Calculated properties

crystal, space group, method, maximum phonon frequency at Γ (simulation cell) [cm⁻¹]
KLi2AsS4, I-42m, DFT (r2SCAN), 412.1